Computed values

Within r2SCAN, V3WCr4 (P4/mmm) is found to have a stiffness matrix element C$_{11}$ of 359 GPa, a stiffness matrix element C$_{12}$ of 81.5 GPa, a stiffness matrix element C$_{13}$ of 82.1 GPa, a stiffness matrix element C$_{33}$ of 322 GPa, a stiffness matrix element C$_{44}$ of 53.0 GPa and a stiffness matrix element C$_{66}$ of 62.6 GPa.
Within r2SCAN+rVV10, La8IrPt3Te4 (R-3m) is found to have a stiffness matrix element C$_{11}$ of 99.4 GPa, a stiffness matrix element C$_{12}$ of 41.2 GPa, a stiffness matrix element C$_{13}$ of 49.1 GPa, a stiffness matrix element C$_{33}$ of 112 GPa, a stiffness matrix element C$_{44}$ of 23.5 GPa and a stiffness matrix element C$_{14}$ of -6.6 GPa.
Sr$_4$Cu$_3$Si (Pmm2, no. 25) was studied in r2SCAN, where its stiffness matrix element C$_{11}$ equals 84.2 GPa, its stiffness matrix element C$_{12}$ equals 14.8 GPa, its stiffness matrix element C$_{13}$ equals 19.1 GPa, its stiffness matrix element C$_{22}$ equals 59.9 GPa, its stiffness matrix element C$_{23}$ equals 26.8 GPa and its stiffness matrix element C$_{33}$ equals 35.5 GPa.
Within r2SCAN+rVV10, Cs2TaCl6 (Fm-3m) is found to have a stiffness matrix element C$_{11}$ of 17.7 GPa, a stiffness matrix element C$_{12}$ of 15.2 GPa and a stiffness matrix element C$_{44}$ of 10.8 GPa.
Within r2SCAN, Sr$_2$Ag$_3$ (Immm, no. 71) is found to have a stiffness matrix element C$_{11}$ of 65.1 GPa, a stiffness matrix element C$_{12}$ of 47.3 GPa, a stiffness matrix element C$_{13}$ of 22.0 GPa, a stiffness matrix element C$_{22}$ of 47.7 GPa, a stiffness matrix element C$_{23}$ of 30.0 GPa and a stiffness matrix element C$_{33}$ of 60.6 GPa.
BaSnF4 (Amm2) was studied in r2SCAN, where its stiffness matrix element C$_{44}$ equals 20.7 GPa, its stiffness matrix element C$_{55}$ equals 16.3 GPa and its stiffness matrix element C$_{66}$ equals 16.4 GPa.
Within r2SCAN, SrLa$_2$ZrO$_6$ (R3, no. 146) is found to have a stiffness matrix element C$_{15}$ of 9.4 GPa.
Within r2SCAN+rVV10, Rb3AuTe2 (R-3c) is found to have a stiffness matrix element C$_{11}$ of 22.3 GPa, a stiffness matrix element C$_{12}$ of 13.2 GPa, a stiffness matrix element C$_{13}$ of 10.0 GPa, a stiffness matrix element C$_{33}$ of 23.6 GPa, a stiffness matrix element C$_{44}$ of 3.0 GPa and a stiffness matrix element C$_{14}$ of -0.5 GPa.
Within r2SCAN, BaCr$_5$Se$_8$ (C2/m, no. 12) is found to have a stiffness matrix element C$_{44}$ of 33.6 GPa, a stiffness matrix element C$_{55}$ of 33.6 GPa, a stiffness matrix element C$_{66}$ of 29.9 GPa, a stiffness matrix element C$_{15}$ of 2.3 GPa, a stiffness matrix element C$_{25}$ of 8.6 GPa and a stiffness matrix element C$_{35}$ of 12.1 GPa.
GdScO$_2$ (R-3m, no. 166) was studied in r2SCAN, where its stiffness matrix element C$_{11}$ equals 179 GPa, its stiffness matrix element C$_{12}$ equals 63.8 GPa, its stiffness matrix element C$_{13}$ equals 90.1 GPa, its stiffness matrix element C$_{33}$ equals 263 GPa, its stiffness matrix element C$_{44}$ equals 54.4 GPa and its stiffness matrix element C$_{14}$ equals -12.4 GPa.
Within r2SCAN, Hg$_2$GeO$_4$ (Fddd, no. 70) is found to have a stiffness matrix element C$_{11}$ of 106 GPa, a stiffness matrix element C$_{12}$ of 36.8 GPa, a stiffness matrix element C$_{13}$ of 130 GPa, a stiffness matrix element C$_{22}$ of 43.9 GPa, a stiffness matrix element C$_{23}$ of 43.4 GPa and a stiffness matrix element C$_{33}$ of 282 GPa.
Within r2SCAN+rVV10, C10H6CaN4O4 (I41/amd) is found to have a stiffness matrix element C$_{11}$ of 78.0 GPa, a stiffness matrix element C$_{12}$ of 20.4 GPa, a stiffness matrix element C$_{13}$ of 8.6 GPa, a stiffness matrix element C$_{33}$ of 52.4 GPa, a stiffness matrix element C$_{44}$ of 6.2 GPa and a stiffness matrix element C$_{66}$ of 2.2 GPa.
Pd(BF$_4$)$_2$ (C2/m, no. 12) was studied in r2SCAN+rVV10, where its stiffness matrix element C$_{11}$ equals 47.1 GPa, its stiffness matrix element C$_{12}$ equals 13.5 GPa, its stiffness matrix element C$_{13}$ equals 27.5 GPa, its stiffness matrix element C$_{22}$ equals 22.9 GPa, its stiffness matrix element C$_{23}$ equals 26.7 GPa and its stiffness matrix element C$_{33}$ equals 87.5 GPa.
Within r2SCAN+rVV10, Bi$_2$AsS$_2$ (C2/m, no. 12) is found to have a stiffness matrix element C$_{11}$ of 75.3 GPa, a stiffness matrix element C$_{12}$ of 13.6 GPa, a stiffness matrix element C$_{13}$ of 16.5 GPa, a stiffness matrix element C$_{22}$ of 96.4 GPa, a stiffness matrix element C$_{23}$ of 35.3 GPa and a stiffness matrix element C$_{33}$ of 53.5 GPa.
Ca$_3$NbN$_3$ (Cmcm, no. 63) was studied in r2SCAN, where its stiffness matrix element C$_{44}$ equals 55.2 GPa, its stiffness matrix element C$_{55}$ equals 54.2 GPa and its stiffness matrix element C$_{66}$ equals 61.1 GPa.
NaAlI$_4$ (Pnma, no. 62) was studied in r2SCAN+rVV10, where its stiffness matrix element C$_{11}$ equals 20.1 GPa, its stiffness matrix element C$_{12}$ equals 5.7 GPa, its stiffness matrix element C$_{13}$ equals 7.9 GPa, its stiffness matrix element C$_{22}$ equals 23.2 GPa, its stiffness matrix element C$_{23}$ equals 4.9 GPa and its stiffness matrix element C$_{33}$ equals 16.6 GPa.